Computed values

Formula & Symmetry & Functional & Result \\
\hline
Sr$_3$MgCoO$_6$ & C2/c, #15 & r2SCAN+U & Co local moment 1.06 μB \\
La$_8$FeAg$_2$ & C2/m, #12 & r²SCAN & Fe local moment 1.47 μB \\
Rb4Zr6BCl18 & C2/m & r2SCAN+rVV10 & B local moment -0.04 μB \\
Ca$_2$(O$_2$)F$_5$ & Cmmm, #65 & r²SCAN & O local moment 0.32 μB \\
VCrFeAl & F-43m, #216 & r²SCAN & V local moment -1.25 μB; Cr local moment 2.11 μB; Fe local moment 1.25 μB \\
La6ZnSn2 & P-62m & r²SCAN & Zn local moment -0.06 μB; Sn local moment -0.05 μB \\
AgNiNpO$_6$ & P-31c, #163 & r2SCAN+U & Ag local moment -0.55 μB; Ni local moment 1.41 μB; Np local moment 0.03 μB; O local moment -0.14 μB \\
YTi$_2$Co$_9$ & R-3m, #166 & r²SCAN & Y local moment -0.22 μB; Ti local moment -0.90 μB \\
ScHfCu & P4/nmm, #129 & r²SCAN & Sc local moment 0.38 μB; Hf local moment 0.04 μB \\
Ni$_2$Pd$_6$Cu & Fmmm, #69 & r²SCAN & Ni local moment 1.16 μB; Cu local moment 0.06 μB \\
Sc6NiAg2 & Amm2 & r²SCAN & Ni local moment 0.11 μB \\
Li$_2$YbVF$_8$ & I-4, #82 & r2SCAN+U & Yb local moment -0.95 μB; V local moment 1.62 μB \\
CsPu$_2$Cl$_6$ & C2/m, #12 & r2SCAN+U & Pu local moment 5.12 μB \\
KAgPuSeS2 & P21/m & r2SCAN+rVV10 & Ag local moment -0.04 μB; Pu local moment 4.16 μB; Se local moment -0.11 μB \\
KSr$_2$PuCl$_8$ & P2/m, #10 & r2SCAN+rVV10 & Pu local moment 4.71 μB \\
TaFeRh$_6$ & P4/mmm, #123 & r²SCAN & Ta local moment -0.05 μB; Fe local moment 3.42 μB \\